PrSI in R-3m was studied in r²SCAN+rVV10, where its volume equals 34 Å³ per atom.

NaCO2Br in C2/m was studied in r2SCAN, where its energy above hull equals 34 meV/atom, its cohesive energy equals 4.65 eV/atom and its density equals 2.34 g/cm³.

Ti4Mn4Al in Pmma was studied in r2SCAN, where its density equals 5.70 g/cm³, its cohesive energy equals 4.11 eV/atom and its states at Fermi level equals 0.71 per eV per atom.

Within r2SCAN, Sc2CuAl3 in R-3m is found to have a states at the Fermi level per eV per atom of its element (Sc 3d) of 1.21, a states at the Fermi level per eV per atom of its element (Cu 3d) of 0.12 and a states at the Fermi level per eV per atom of its element (Al 3p) of 0.29.

Within HSE06, the (010) surface plane of Sc2CrF8 in C2/m (outermost layer 2 F, subsurface Sc2CrF4, from the bulk band edges) is found to have a surface ionization energy of 5.8 eV.

Within PBEsol, Nb4VCrC2N4 in Cm (-3% (100) biaxial strain) is found to have a density of states within about 0.4 eV of the Fermi level of 0.355 states/eV per atom, an energy relative to the unstrained cell of 42.95 meV/atom and a mean in-plane stress, positive in tension of -23.90 GPa.

Within r2SCAN, Ag4Ga2Al in P-1 is found to have a permittivity at 633 nm (ε1) of -20 and a permittivity at 633 nm (ε2) of 19.

Valence-band holes in Na2OsO4 in P-62m was studied in HSE06 + spin-orbit coupling, where its Seebeck coefficient at 300 K (doping 1e+18 per cm³) equals 701 μV/K, its Seebeck coefficient at 300 K (doping 1e+19 per cm³) equals 503 μV/K, its Seebeck coefficient at 300 K (doping 1e+20 per cm³) equals 310 μV/K and its Seebeck coefficient at 300 K (doping 1e+21 per cm³) equals 139 μV/K.